Computed values

Compound & Space group & Method & Remark & Result \\
\hline
SrCa15YCu31O64 & P1, triclinic & r2SCAN+U & - & volume of the unit cell (112 atoms) 1242 Å³ \\
TiBeP2 & P3m1, trigonal & r2SCAN meta-GGA & - & unit cell volume 61.72 Å³; number of formula units Z 1 \\
TaAu2 & I4/mmm & HSE06 hybrid DFT & - & volume of the conventional unit cell (Z = 2) 103.5 Å³ \\
Fe13Ge2 & P-1, triclinic & r2SCAN meta-GGA & - & unit cell volume 179.2 Å³; number of atoms in the cell 15; volume per atom 11.95 Å³ \\
Ga3N2P & I-4m2, tetragonal & r2SCAN+D3(BJ) & - & cell volume 165.6 Å³; number of atoms in the cell 12; volume per atom 13.80 Å³ \\
Cu2AlS3 & Cc, monoclinic & r2SCAN meta-GGA & - & conventional cell volume (24 atoms) 434.4 Å³; volume per atom 18.10 Å³ \\
LaCoO2S & Pmm2, orthorhombic & CHGNet 0.3.0 (machine-learned potential) & doubtful: it relaxed to a cell whose proportions differ from the given one's by over 8% & unit cell volume 80.60 Å³; number of formula units Z 1 \\
Ga3ScO6 & R32, rhombohedral & GFN1-xTB (tight binding) & - & unit cell volume (hexagonal axes, Z = 6) 608.2 Å³ \\